DFT results

HSE06 predicts that a (101)-oriented InGa2Te4 surface (space group I-42m, #121) (thickness t = 16.3 Å) has a DOS within ~0.2 eV of EF of 0.377 states/eV per atom.
r2SCAN+U+rVV10 gives LiMn5Cl12 (space group C2/m, #12) a ΔE_hull of 9 meV per atom and a density of 2.92 g/cc.
r²SCAN predicts that TaTiMo10 (space group P-1) has an E_f of -0.11 eV per atom.
PBEsol gives Ti6TlInN2 (space group P4/mmm) an E_f of -0.95 eV per atom.
HSE06 gives a vacancy on the Se sublattice in Hg3Se2Cl2 (space group I2_13, #199) a trap level Et − Ev (+2/0) of 1.69 eV, a trap depth Ec − Et (+2/0) of 1.20 eV, a trap level Et − Ev (0/−2) of 2.69 eV and a trap depth Ec − Et (0/−2) of 0.20 eV.
PBE0 gives a vacancy on the N sublattice neighboring interstitial H in Si2N2O (disilicon dinitride oxide) (space group Cmc2_1, #36) (remark: v_N–H_i(0) can rearrange into a lower defect; v_N–H_i can rearrange into a lower defect) a trap level Et − Ev (+2/0) of 2.19 eV and a trap level Et − Ev (0/−2) of 5.44 eV.
AM05 gives Mg4STe3 (space group R3m, #160) (remark: doubtful: it includes the strain energy of another functional's geometry) an E_f of -0.89 eV per atom.
r2SCAN+U gives TlCoInF6 (space group C2/m, #12) a m*h,b of 4.4 m₀ and a mh* (∥ a) of 38 m₀.
r2SCAN+rVV10 predicts that FeMo2Te4 (space group P1, #1) has a mean Fe Bader volume of 11.9 Å3, a mean Mo Bader volume of 15.1 Å3 and a mean Te Bader volume of 33.1 Å3.
PBEsol gives HfIr2Zn (space group P4/mmm, #123) a min. optical phonon freq. at Γ (imag. as negative) of 121.6 cm^-1, a phonon-limited in-plane resistivity ρab at 300 K of 11.04 uOhm cm, a phonon contribution to the c-axis resistivity at 300 K of 7.162 uOhm cm, an electron-phonon coupling parameter of 0.111 and an electron mean free path at 300 K of 28.38 nm.
PET-OMat-S (machine-learned potential) predicts that Pt2Al (space group P6_3/mmc, #194) has a min. optical phonon freq. at Γ (imag. as negative) of 68.79 cm^-1.
r²SCAN predicts that Ca2Ti2SnO8 (space group C2/m, #12) has a vibrational Helmholtz free energy at 50 K of 68 meV per atom, a vibrational Helmholtz free energy at 100 K of 67 meV per atom, a vibrational Helmholtz free energy at 200 K of 59 meV per atom, a vibrational Helmholtz free energy at 298 K of 44 meV per atom, a vibrational Helmholtz free energy at 600 K of -37 meV per atom and a vibrational Helmholtz free energy at 1000 K of -201 meV per atom.